Formula  Space group  Functional  Remark  Result
orthorhombic yttrium tritelluride (YTe3)  Cmcm, no. 63  rev-vdW-DF2  -  density 6.54 g/cm³; energy above competing phases -21 meV/atom; states at Fermi level 0.24 per eV per atom
Nd5Zn4Cl2  I4/mmm  r2SCAN+rVV10  -  density 6.66 g/cm³; energy above competing phases 63 meV/atom; states at Fermi level 0.72 per eV per atom
monoclinic LiAlHO  Cm, no. 8  r2SCAN+rVV10  -  density 2.31 g/cm³; energy above competing phases 58 meV/atom; cohesive energy 4.23 eV/atom; states at Fermi level 0.06 per eV per atom
V6O5F19  P1  r2SCAN+U+rVV10  -  density 3.37 g/cm³
monoclinic Ag3Ga2P3  Pm, no. 6  r2SCAN+rVV10  -  density 6.12 g/cm³; energy above competing phases 69 meV/atom; cohesive energy 3.47 eV/atom; states at Fermi level 0.14 per eV per atom
ScBiO3  P-3m1  DFT-r2SCAN  -  density 7.558 g/cm³; mean distance to the nearest neighbour 2.232 Å; lattice constant a 3.591 Å; lattice constant c 11.88 Å; mean distance from the Sc site to its 4 nearest neighbours 2.122 Å
rhombohedral CaFe2Sb2(PO4)6  R-3, no. 148  r2SCAN+U  -  density 3.61 g/cm³; energy above competing phases -18 meV/atom
amorphous MgCuP alloy (atomic ratio Mg:Cu:P = 56:23:21)  -  DFT-r2SCAN  a learned potential made the glass; the alloy has partly unmixed  density 3.12 g/cm³
monoclinic Cs2Cd2Te2S  C2/m, no. 12  r2SCAN+rVV10  -  density 5.01 g/cm³; energy above competing phases 8 meV/atom; cohesive energy 2.76 eV/atom
a-Ta–Ti–Ge–Nb–O (15.8 at.% Ta, 6.4 at.% Ti, 6.1 at.% Ge, 2.1 at.% Nb and 69.7 at.% O)  -  r2SCAN+rVV10  a learned potential made the glass  density 5.889 g/cm³; Young's modulus 84.2 GPa; mean coordination of the cations 5.27; mean bond length 1.908 Å; formation energy -2.81 eV/atom
trigonal Cs2KSrPb2Po(CO3)2F3  P3m1, no. 156  DFT-r2SCAN  -  density 5.25 g/cm³; energy above competing phases 35 meV/atom; cohesive energy 4.67 eV/atom
tetragonal CoTeO4  I41md, no. 109  r2SCAN+U  -  density 6.22 g/cm³; energy above competing phases 40 meV/atom; states at Fermi level 0.06 per eV per atom